BPS₄ in I-4 was studied in PBEsol, where its static dielectric constant κ equals 8.4.
CuAu-ordered GaAlN₂ was studied in PBEsol, where its bulk modulus K equals 195 GPa.